Simulation summary

Calculations on OsBeSi (Fdd2) with HSE06 yield a calculated minimum direct energy gap of 1.79 eV and a calculated SOC-corrected band gap of 1.60 eV.
With r2SCAN+U, we obtain for Mn3(AsO4)2 (P2_1/c) a modulus of rigidity (G) of 32 GPa and a modulus of elasticity in tension of 84 GPa.
With HSE06, we obtain for Cu on Ta's site in amorphous Ta2O5 (remark: this method failed its lab check; a learned potential made the glass; often metastable) a CTL standard deviation across sites, (-1/-2), relative to E_VBM of 0.29 eV.
Calculations on Ni14PdPt (Amm2) with r2SCAN yield a Ni 3d PDOS at E_F (states/eV/Ni atom) of 0.84, a Pd 4d PDOS at E_F (states/eV/Pd atom) of 0.37 and a Pt 5d PDOS at E_F (states/eV/Pt atom) of 0.44.